DFT results

We ran LDA on Hg3 Se4 Zn1 [P4̄3m] and found that its cell volume V is 209.4 Å³, its number of formula units Z is 1 and its volume per atom is 26.18 Å³.

When Br2 Cl1 Pr1 [P2₁/m] is calculated with r2SCAN+rVV10, the unit cell volume is 228.3 Å³, the number of atoms in the cell is 8 and the volume per atom is 28.54 Å³.

When Al2 C2 Mo1 W3 [P3m1] is calculated with PBEsol, the unit cell volume (8 atoms) is 104.4 Å³ and the volume per atom is 13.05 Å³.

We ran PBEsol on Ga2NSb [P-4m2] and found that its unit cell volume (Z = 1) is 74.83 Å³ and its volume per atom is 18.71 Å³.

When W2SSe3 [P3m1] is calculated with GFN1-xTB (tight binding), the volume of the unit cell (6 atoms) is 109.9 Å³.

We ran HISS on Mn2 Se4 Si1 [Cmmm] and found that its unit-cell volume is 307.6 Å³ and its number of atoms in the cell is 14.

We ran HSE06 on Al2 O6 W1 [P4₂/mnm] and found that its volume of the unit cell (18 atoms) is 172.4 Å³.

We ran r2SCAN+rVV10 on CaBeZnAs2 [P-3m1] and found that its cell volume V (10 atoms) is 190.9 Å³.

We ran PET-OMat-S (machine-learned potential) on Ge2 Si3 Sn3 [Cm] and found that its unit-cell volume is 429.3 Å³, its number of formula units Z is 2 and its volume per atom is 26.83 Å³.

We ran r2SCAN+rVV10 on PdTl2As [R3m] and found that its cell volume V (hexagonal axes, 12 atoms) is 305.2 Å³ and its volume per atom is 25.43 Å³.

When Ir5 Sc4 Ti4 V3 [P4̄3m] is calculated with PBE, the conventional cell volume (16 atoms) is 259.2 Å³.

When Mo1 O5 Se1 [Cm] is calculated with r2SCAN+U, the unit cell volume (28 atoms) is 471.0 Å³.